Simulation summary

According to PBEsol, As6 Ga5 In1 (P-4m2, no. 115) has a volume of the unit cell (12 atoms) of 282.3 Å³ and a volume per atom of 23.52 Å³.
At the r2SCAN level, Co5 Ga4 Te2 (R-3m, no. 166) shows a volume of the unit cell (hexagonal axes, 33 atoms) of 510.2 Å³.